Simulation summary

lead tin telluride (PbSn2Te3) [Cmc21], temperature: 600, bands: hse06, carriers: holes, doping: 19
functional: phonons at Γ and the response to a field (r2SCAN+rVV10)
static permittivity, as AMSET was given it: 60.0
polar phonon's effective energy: 15 meV

Sr2MgGa [Fm-3m]
functional: DFT-r2SCAN
mean Bader basin volume (Sr): 23.0 Å³
mean Bader basin volume (Mg): 36.2 Å³
mean Bader basin volume (Ga): 46.7 Å³